BaPt2Cu4 intermetallic [I4/mmm, tetragonal] was studied in vdW-DF-cx, where its D(E) averaged from about 0.2 eV below to about 0.2 eV above E_F equals 0.391 states/eV per atom.
Within PBEsol, cobalt monoboride [P63/mmc, hexagonal] (with the lattice vectors of IrB) (remark: doubtful) is found to have a D(E) averaged from about 0.2 eV below to about 0.2 eV above E_F of 0.337 states/eV per atom, a Fermi-surface average of v_F of 3.366 10⁵ m/s and a largest local magnetic moment (spin contribution) of 0.000 μ_B.
Within GAM, HfZr2 intermetallic [P-62m, hexagonal] is found to have a D(E) averaged from about 0.2 eV below to about 0.2 eV above E_F of 0.908 states/eV per atom.
Within LDA, ZrRh2 intermetallic [P63/mmc, hexagonal] is found to have a D(E) averaged from about 0.2 eV below to about 0.2 eV above E_F of 0.521 states/eV per atom.
Within rSCAN, InAlNAs [R3m, rhombohedral] is found to have a D(E) averaged from about 0.2 eV below to about 0.2 eV above E_F of 0.082 states/eV per atom.
Mn4FeAl2O (manganese iron aluminum oxide) [P-3m1, trigonal] was studied in r2SCAN, where its D(E) averaged from about 0.2 eV below to about 0.2 eV above E_F equals 0.511 states/eV per atom, its spin polarisation in the vicinity of the Fermi level equals -51.86 % and its largest local magnetic moment (spin contribution) equals 3.859 μ_B.
ReRh2 intermetallic [Cmcm, orthorhombic] (-1% (010) biaxial strain) was studied in BEEF-vdW, where its D(E) averaged from about 0.2 eV below to about 0.2 eV above E_F equals 0.675 states/eV per atom, its energy relative to the unstrained structure equals 5.687 meV atom⁻¹ and its half-trace of the in-plane stress tensor (compression negative) equals -6.260 GPa.
Hf3Mo2C2N3 [R3m] (at 5 GPa) was studied in LDA, where its D(E) averaged from about 0.2 eV below to about 0.2 eV above E_F equals 0.388 states/eV per atom.
Within PBEsol, Sc5Co4Pd intermetallic [P4/mmm, tetragonal] is found to have a D(E) averaged from about 0.2 eV below to about 0.2 eV above E_F of 0.542 states/eV per atom.
Within PBEsol, Cs2La2Bi2S (cesium lanthanum bismuth sulfide) [I4/mmm, tetragonal] is found to have a D(E) averaged from about 0.2 eV below to about 0.2 eV above E_F of 0.517 states/eV per atom.
Within PBEsol, RhCo7 intermetallic [Fm-3m, cubic] (with the lattice vectors of RhCu7) is found to have a D(E) averaged from about 0.2 eV below to about 0.2 eV above E_F of 1.254 states/eV per atom, a spin polarisation in the vicinity of the Fermi level of -67.84 % and a largest local magnetic moment (spin contribution) of 1.853 μ_B.
Within r2SCAN+SOC, Cd2HfZn3 intermetallic [P4/mmm, tetragonal] (with the lattice vectors of Mg2HfZn3) is found to have a D(E) averaged from about 0.2 eV below to about 0.2 eV above E_F of 0.280 states/eV per atom.